Simulation summary

Calculations on Zr9CoPd8CuPb9 (I-4m2) (double counting: fixed, bands: r2scan, kelvin: 600) with r2SCAN+DMFT at 600 K with a fixed double counting yield a magnetic-ion contribution to the states at the poorer edge of the DMFT gap (0 if there is no gap or a wide band sets it) of 0.00 %.
With r2SCAN+U, we obtain for Sr2GdUO6 (Fm-3m) a m(Gd) of 6.80 μ_B and a m(U) of 0.88 μ_B.
Calculations on Cu2MnGeSe4 (Pmn21) with DFT (r2SCAN) yield an average volume per atom of 22.3 Å^3/atom.
With hybrid DFT (HSE06), we obtain for BiLi5O5 (#12) a theoretical min. direct gap of 3.56 eV, a theoretical Eg^SOC of 3.07 eV and a theoretical smallest same-k valence-to-conduction gap with SOC of 3.61 eV.
With r2SCAN with HSE06 band edges, we obtain for Ag on Zn's site in Ag2ZnSiS4 (Pc) (in the growth that favours it most) (remark: further charges may be stable) a defect formation energy of the +1 charge state for EF at the valence band edge of 0.97 eV, a defect formation energy of the 0 charge state for EF at the valence band edge of 0.60 eV and a defect formation energy of the -1 charge state for EF at the valence band edge of 1.32 eV.
Calculations on niobium trialuminide (#123) with DFT (LDA) yield a N(E) within ~0.2 eV of EF of 0.429 states/eV per atom and an average Fermi velocity of 5.940 10⁵ m/s.
With r2SCAN+U, we obtain for Al2CrF9 (#164) a B0 of 132 GPa.
With r2SCAN+rVV10, we obtain for I4/mmm TiAl3(001) on I-42d MgSiAs2(101) (remark: this method failed a lab check: work of separation) an interfacial work of separation of 2.04 J/m^2.
Calculations on La6NNi2 (#14) with DFT (r2SCAN) yield a theoretical Eg of 0.00 eV.
Calculations on Mo3Ga3Si2As (C2) with r2SCAN+rVV10 yield an average volume per atom of 14.4 Å^3/atom.
With DFT (r2SCAN), we obtain for CaIn2Sc2 (#127) a plasma energy of 2.78 eV, an RMS Fermi velocity of 3.75 ×10⁵ m/s, a resistivity–mean free path product (ρλ) of 25.8 ×10⁻¹⁶ Ω m², a lowest plasma frequency ωp of 2.27 eV, a ħω_p (max) of 3.59 eV and a resistivity scaling figure of merit ρλ for the best axis of 17.0 ×10⁻¹⁶ Ω m².
Calculations on Br2FTm (#71) with r2SCAN+rVV10 yield an effective hole mass parallel to b of 1.1 m_0, a mh* (∥ a) of 3.3 m_0 and a hole mass parallel to the c-axis of 3.7 m_0.
With DFT (r2SCAN), we obtain for an YSb contact to Ga2AsSb(001) an areal energy density of the interface of 0.68 J/m^2.
Calculations on MnPt3Sc2Si4 (#115) with DFT (r2SCAN) yield an electronic density of states at the Fermi level N(EF) of 0.34 per eV per atom.
Calculations on AlBi2Ti4 (#140) with DFT (r2SCAN) yield an electronic density of states at the Fermi level N(EF) of 0.52 per eV per atom.
With r2SCAN+rVV10, we obtain for the (100) facet of inverse perovskite GeOSr3 (#62) a VBM depth below vacuum of 1.95 eV.